Simulation summary

intermetallic WRh2Ir [No. 40] was studied in DFT (r2SCAN), where its V/N equals 14.2 Å3/atom. Within DFT (r2SCAN), the (100) facet of bismuth copper tin sulfide Bi2CuSnS5 [No. 36] (Bi2CuSnS5 termination above Bi2CuSnS5) is found to have an E_vac − EF of 4.88 eV.